| compound | functional | segregation energy at the most favourable site [eV] | volume misfit of the solute atom [Å^3] |
|---|---|---|---|
| Au in Pt at 500 K | DFT-r2SCAN | -0.383 | 1.975 |